{"compound": "Y4Ga2O9", "space_group": "P21/c, No. 14", "system": "O self-interstitial", "method": "HSE", "transition level above valence band (+3/+2) [eV]": 0.06, "transition level below conduction band (+3/+2) [eV]": 5.27, "transition level above valence band (+2/+1) [eV]": 0.23, "transition level below conduction band (+2/+1) [eV]": 5.11, "transition level above valence band (+1/0) [eV]": 0.82, "transition level below conduction band (+1/0) [eV]": 4.51}
{"compound": "CaMgGe2O6", "space_group": "C2/c", "system": "Al on Ge's site", "method": "r2SCAN with HSE06 band edges", "remark": "further charges may be stable", "transition level above valence band (+2/0) [eV]": 0.65, "transition level below conduction band (+2/0) [eV]": 4.52, "transition level above valence band (0/-1) [eV]": 1.41, "transition level below conduction band (0/-1) [eV]": 3.76}
{"compound": "SrCuScSe2S", "space_group": "Cmcm", "system": "S vacancy", "method": "r2SCAN with HSE06 band edges", "remark": "further charges may be stable", "transition level above valence band (+2/0) [eV]": 0.63, "transition level below conduction band (+2/0) [eV]": 0.98}
{"compound": "ordered Ga0.25Al0.75As", "space_group": "P-43m, No. 215", "system": "Ga vacancy", "method": "HSE", "transition level above valence band (0/-1) [eV]": 0.61, "transition level below conduction band (0/-1) [eV]": 1.29, "transition level above valence band (-1/-2) [eV]": 1.02, "transition level below conduction band (-1/-2) [eV]": 0.88, "transition level above valence band (-2/-3) [eV]": 1.20, "transition level below conduction band (-2/-3) [eV]": 0.70}
{"compound": "TmOI", "space_group": "P4/nmm, No. 129", "system": "O-on-I antisite defect", "method": "r2SCAN+rVV10 with HSE06 band edges", "remark": "4f levels left out", "transition level above valence band (+1/-1) [eV]": 1.11, "transition level below conduction band (+1/-1) [eV]": 3.16}
{"compound": "3C-SiC", "space_group": "F-43m", "system": "Sc on Si's site", "method": "DD-RSH-CAM", "remark": "further charges may be stable", "transition level above valence band (0/-1) [eV]": 0.78, "transition level below conduction band (0/-1) [eV]": 1.67, "experimental value": "SiC (6H, P63mc): defect level above the valence band 0.24 eV (for Sc, acceptor, first of two levels, thermal ionisation energy), defect level above the valence band 0.55 eV (for Sc, acceptor, thermal ionisation energy, one of two values, Hall or admittance spectroscopy)"}
{"compound": "Zn2SiO4-III", "system": "Zn vacancy", "method": "r2SCAN with HSE06 band edges", "transition level above valence band (-1/-2) [eV]": 2.36, "transition level below conduction band (-1/-2) [eV]": 2.34}
{"compound": "amorphous La2Si2O7", "system": "interstitial Li, mean over sites", "method": "HSE", "remark": "this method failed its lab check; a learned potential made the glass; the carrier often lies away from the defect", "transition level above valence band (+1/0) [eV]": 5.00, "transition level below conduction band (+1/0) [eV]": 0.84}
{"compound": "K3PaSn2S6", "space_group": "C2/m, No. 12", "system": "In-for-Sn substitution", "method": "r2SCAN+rVV10 with HSE06 band edges", "transition level above valence band (+1/0) [eV]": 0.99, "transition level below conduction band (+1/0) [eV]": 1.06, "transition level above valence band (0/-1) [eV]": 1.01, "transition level below conduction band (0/-1) [eV]": 1.05}
{"compound": "InGaZnO4", "space_group": "P2/m, No. 10", "system": "pair made of a N-for-O substitution and a Sn-for-Ga substitution, ordered alloy phase", "method": "r²SCAN", "remark": "the host may rearrange around N_O–Sn_Ga(+3)", "transition level above valence band (+3/+1) [eV]": -0.59}
{"compound": "TbBi2O4Br", "space_group": "P4/mmm, No. 123", "system": "Bi vacancy", "method": "r2SCAN with HSE06 band edges", "remark": "further charges may be stable; 4f levels left out", "transition level above valence band (+2/+1) [eV]": 0.58, "transition level below conduction band (+2/+1) [eV]": 1.69, "transition level above valence band (+1/-3) [eV]": 0.90, "transition level below conduction band (+1/-3) [eV]": 1.38}
{"compound": "orthorhombic CaTiO3", "space_group": "Pnma", "system": "interstitial H", "method": "HSE", "remark": "By its imaginary polar vibration the perfect crystal would distort at 0 K, and these numbers are for the undistorted form", "transition level above valence band (+1/0) [eV]": 3.92, "transition level below conduction band (+1/0) [eV]": 0.00}
{"compound": "ZnIn2Se2S2", "space_group": "P1, No. 1", "system": "Se vacancy, 1a position with (x, y, z) = (0.92, 0.86, 0.27)", "method": "DD-RSH-CAM", "transition level above valence band (+2/0) [eV]": 1.02, "transition level below conduction band (+2/0) [eV]": 1.60}
{"compound": "Cs2LiAl3F12", "space_group": "R-3m, No. 166", "system": "Al-on-Li antisite defect", "method": "HSE", "remark": "further charges may be stable", "transition level above valence band (+2/0) [eV]": 8.10, "transition level below conduction band (+2/0) [eV]": 1.52}
{"compound": "zircon-type HfSiO4", "system": "pair made of a Ti-for-Hf substitution and a Si vacancy", "method": "PBE0", "remark": "Ti_Hf–v_Si(-4) may not be converged; the host may rearrange around Ti_Hf–v_Si(-5); Ti_Hf–v_Si(-5) may not be converged; Ti_Hf–v_Si can rearrange into a lower defect", "transition level above valence band (-4/-5) [eV]": 6.27}
{"compound": "beta-AgVO3", "space_group": "Cm, No. 8", "system": "Mo-for-vanadium substitution, 2a position with (x, y, z) = (0.42, 0, 0.64)", "method": "HSE", "remark": "further charges may be stable", "transition level above valence band (+1/0) [eV]": 1.96, "transition level below conduction band (+1/0) [eV]": 0.89}
{"compound": "Na2Se3", "space_group": "Pnma, No. 62", "system": "P-for-Se substitution, 4c (0.38, 0.25, 0.2)", "method": "r2SCAN with HSE06 band edges", "transition level above valence band (+1/0) [eV]": 0.25, "transition level below conduction band (+1/0) [eV]": 1.14, "transition level above valence band (0/-1) [eV]": 1.25, "transition level below conduction band (0/-1) [eV]": 0.15}
{"compound": "CaGaO(BO3)", "space_group": "Ccc2", "system": "Si on B's site", "method": "r2SCAN with HSE06 band edges", "transition level above valence band (+1/0) [eV]": 4.72, "transition level below conduction band (+1/0) [eV]": 1.14, "transition level above valence band (0/-1) [eV]": 4.99, "transition level below conduction band (0/-1) [eV]": 0.86}
{"compound": "2H-MoS2", "space_group": "P63/mmc", "system": "C on S's site next to Cl on S's site", "method": "r²SCAN", "transition level above valence band (+1/0) [eV]": -0.07, "transition level above valence band (0/-1) [eV]": 0.44}
{"compound": "epsilon-Ag2V4O11", "system": "F-for-O substitution, Wyck. 4i, x/a = 0.18, y/b = 0, z/c = 0.02", "method": "r2SCAN with HSE06 band edges", "remark": "further charges may be stable", "transition level above valence band (+1/0) [eV]": 1.71}
{"compound": "triclinic La2W2O9", "system": "Cl-for-O substitution, Wyck. 2i, x/a = 0.23, y/b = 0.82, z/c = 0.09", "method": "r2SCAN with HSE06 band edges", "remark": "further charges may be stable", "transition level above valence band (+1/0) [eV]": 3.57, "transition level below conduction band (+1/0) [eV]": 0.92}
{"compound": "Nb2O5", "space_group": "P1, No. 1", "system": "C-for-O substitution, 1a position with (x, y, z) = (0.44, 0.32, 0.56)", "method": "DD-RSH-CAM", "transition level above valence band (+2/+1) [eV]": 1.87, "transition level below conduction band (+2/+1) [eV]": 2.16, "transition level above valence band (-1/-2) [eV]": 2.40, "transition level below conduction band (-1/-2) [eV]": 1.63}
{"compound": "ordered Ga0.5Al1.5O3", "space_group": "R-3, No. 148", "system": "Al self-interstitial", "method": "r2SCAN with HSE06 band edges", "remark": "further charges may be stable", "transition level above valence band (+3/+1) [eV]": 5.35, "transition level below conduction band (+3/+1) [eV]": 1.53}
{"compound": "wurtz-stannite Li2CdSiS4", "system": "In-for-Cd substitution", "method": "HSE", "transition level above valence band (+1/0) [eV]": 2.89, "transition level below conduction band (+1/0) [eV]": 0.97, "transition level above valence band (0/-1) [eV]": 2.91, "transition level below conduction band (0/-1) [eV]": 0.96}